## LiTlO (C2/m)
rVV10 results
energy per atom referenced to the Pmmn structure: 66.51 meV per atom
directional harmonic mean hole mass ⟨1/mh*⟩⁻¹: 0.807 m0